## Mg2ZnCdTi2O8 [Imm2]
GGA-PBEsol results
lowest zone-center optical phonon frequency (negative if imaginary): 26.93 cm⁻¹
ε$_{∞}$ (isotropic average): 4.951
long-wavelength index of refraction (isotropic average): 2.225

## Ca$_{3}$ZnO$_{4}$ [Pm]
GGA-PBEsol results
lowest zone-center optical phonon frequency (negative if imaginary): 64.38 cm⁻¹
ε$_{∞}$ (isotropic average): 3.777
long-wavelength index of refraction (isotropic average): 1.943